{"compound": "ordered Mo0.5W2.5Ta", "space_group": "Pm, monoclinic", "method": "r2SCAN meta-GGA", "mean bond length between the Mo site and its 8 nearest neighbours [Å]": 2.765}